When monoclinic KLiPbSe2 [C2/m] is calculated with r2SCAN+rVV10, the conduction-band effective mass is 0.31 m₀.
We ran r2SCAN meta-GGA on trigonal Zn4V2O9 [P-3c1] and found that its calculated E_g^dir is 1.64 eV.
We ran r2SCAN meta-GGA on tetragonal Sr2MgPt4In3 [P-4m2] and found that its average net Bader charge per Sr atom is 1.45 e, its average net Bader charge per Mg atom is 1.52 e, its average net Bader charge per Pt atom is -1.46 e and its average net Bader charge per In atom is 0.48 e.
When tetragonal Na3AuO2 [P4_2/mnm] is calculated with r2SCAN meta-GGA, the density ρ is 4.65 g/cm³, the signed distance to the hull of all other phases (positive above) is -42 meV/atom and the cohesive energy per atom is 3.26 eV atom⁻¹.
We ran r2SCAN meta-GGA on rhombohedral ZnSn(SO4)2 [R-3] and found that its V/N is 11.8 A^3/atom.
When trigonal Mg2Al2Se3S2 [P-3m1] is calculated with r2SCAN+rVV10, the conduction-band effective mass is 0.41 m₀.
We ran r2SCAN meta-GGA on orthorhombic SrV2O6 [Pnma] and found that its 0 K compliance matrix element S11 is 10.6 1/TPa, its 0 K compliance matrix element S22 is 5.94 1/TPa, its 0 K compliance matrix element S33 is 14.8 1/TPa, its 0 K compliance matrix element S12 is -2.80 1/TPa, its 0 K compliance matrix element S13 is -4.80 1/TPa and its 0 K compliance matrix element S23 is -1.31 1/TPa.
We ran HSE06 hybrid DFT on IrSbS [P21/c] and found that its calculated E_g is 1.36 eV.
When orthorhombic Al4As2O9 [Pbam] (at 300 K) is calculated with r2SCAN meta-GGA, the κ_L,a is 14 W m-1 K-1, the lattice thermal conductivity along the b axis is 16 W m-1 K-1 and the phonon thermal conductivity parallel to c is 22 W m-1 K-1.
We ran r2SCAN meta-GGA on monoclinic Cs3VO(CO3)(O2)2 [Cm] (remark: signs depend on the cell's orientation) and found that its r51 (ionic) is -2.53 pm/V, its r13 (ionic) is -1.61 pm/V, its r33 (ionic) is -1.75 pm/V, its r31 (ionic) is -0.89 pm/V, its r62 (ionic) is 0.78 pm/V and its r11 (ionic) is -0.66 pm/V.
We ran r2SCAN meta-GGA on scheelite-type NaNdMo2O8 and found that its energy separation between the two highest valence bands is 0.00 eV.
When the 121Sb Mössbauer effect in triclinic Li3MnSb4O12 [P1] is calculated with r2SCAN meta-GGA, the average isomer shift relative to InSb is 5.22 mm/s.